Computed values

Compound & Symmetry & System & Method & Result \\
\hline
ThGeS & P4/nmm, No. 129 & - & r2SCAN+rVV10 & solar absorptivity of a planar surface 50 %; localised surface plasmon Q factor (−ε_1/ε_2) for 633 nm light 0.00; reflectivity R(λ = 633 nm) 43 %; visible light transmission (VLT) at 10 nm film thickness 38 %; difference in %R between polarizations (λ = 633 nm) 2 points; ratio of the second-largest to the largest principal plasma energy 1 \\
TlI & Cmcm, No. 63 & nanosheet, thickness 1 layer & r2SCAN+rVV10 & cleaving energy 0.35 J m-2 \\
ThBr₂Cl₂ & C2/m, No. 12 & - & r2SCAN+rVV10 & crystal density 4.63 g/cm³; formation energy with respect to competing phases 46 meV/atom; atomization energy per atom 4.62 eV per atom \\
YScGaN₃ & P3m1, No. 156 & (0001) plane strained biaxially by -0.75% & mBJ & hole eff. mass (directional harmonic avg.) 0.762 m_0 \\
CaRh₂IrB₂ & Cmmm, No. 65 & - & r2SCAN meta-GGA & crystal density 9.72 g/cm³; atomization energy per atom 6.09 eV per atom; density of states at the Fermi level 0.16 per eV per atom \\
Fe₂Ni₂N & P4/mmm, No. 123 & - & r2SCAN meta-GGA & maximum atomic magnetic moment μ_max 2.63 μ_B; saturation magnetisation μ_0M_s 1.50 T; unsigned degree of spin polarisation at E_F 59 %; min(E_non-FM) − E_FM 97 meV per magnetic atom \\
RhIrAl₂ & P4/mmm, No. 123 & - & DFT (PBEsol) & DOS within ~0.2 eV of E_F 0.283 states/eV per atom; mean Fermi velocity ⟨v_F⟩ 4.519 10⁵ m/s; G_Hill 105.9 GPa; Young's modulus (Voigt–Reuss–Hill average) 275.5 GPa; elastic tensor component C11 338.2 GPa; elastic tensor component C12 173.0 GPa \\
ordered In₀.₅Al₀.₅N & P3m1, No. 156 & (0001) plane strained biaxially by +0.8% & SevenNet-l3i5 (machine-learned potential) & volume 13.4 Å^3/atom \\